LiPt2Al (P4/mmm); the RPA on a reaction (on r2SCAN's orbitals, with some energies from r2SCAN) (remark: from its rivals); RPA energy release (−ΔE) for the N2 uptake reaction: 1.62 eV per molecule